DFT results

Q: What does r2SCAN meta-GGA give for cubic HfCo2Zn in Fm-3m?
A: The minimum cobalt–zinc bond distance d_min is 2.60 Å and the minimum hafnium–cobalt bond distance d_min is 2.60 Å.

Task: estimate the r²SCAN+rVV10 result for InGeF3 in P21/m.
Answer: minimum germanium–fluorine bond distance d_min 1.83 Å and minimum indium–fluorine bond distance d_min 2.59 Å

Task: estimate the r²SCAN+U result for Sr5FeMo4O15 in P1.
Answer: minimum molybdenum–oxygen bond distance d_min 1.90 Å, minimum iron–oxygen bond distance d_min 1.95 Å and minimum strontium–oxygen bond distance d_min 2.60 Å

Task: estimate the r²SCAN+U result for rhombohedral Rb2GaVF6 in R-3m.
Answer: minimum vanadium–fluorine bond distance d_min 1.95 Å, minimum gallium–fluorine bond distance d_min 2.46 Å and minimum rubidium–fluorine bond distance d_min 3.11 Å